DFT results

Mg2SnGeP4 [I-4] by r2SCAN -> total spin moment 0.00 μB/formula unit
K4FeTe3 [P21/m] by r2SCAN -> magnetic moment 0.00 μB/formula unit
HfGe2O6 [R3] by r2SCAN+rVV10 -> magnetic moment per formula unit 0.00 μB
NaLaFeTcO6 [P21/m] by r2SCAN+U -> total spin moment per formula unit 0.38 μB